## Ti5Co6Al (Immm)
r2SCAN meta-GGA results
field gradient Vzz (Al): -0.36 ×10²¹ V/m²
field gradient's asymmetry (Al): 0.60
quadrupole coupling size (Al): 1.27 MHz
highest NQR line (Al): 0.361 MHz

## Ho2AlSi2 (Immm)
r2SCAN meta-GGA results
field gradient Vzz (Al): -1.73 ×10²¹ V/m²
field gradient's asymmetry (Al): 0.36
quadrupole coupling size (Al): 6.14 MHz
highest NQR line (Al): 1.80 MHz
field gradient Vzz (Si): 3.32 ×10²¹ V/m²
field gradient's asymmetry (Si): 0.82